DFT results

## ordered ZnSnAs0.5P1.5 in No. 5, Ni_Sn
r2SCAN with HSE06 band edges results
remark: further charges may be stable
emission FWHM at 300 K for hole capture in charge state -2: 0.21 eV

## chalcopyrite Ga0.5Al0.5As in No. 122, Si_Ga
r2SCAN with HSE06 band edges results
remark: further charges may be stable
emission FWHM at 300 K for hole capture in charge state -1: 0.61 eV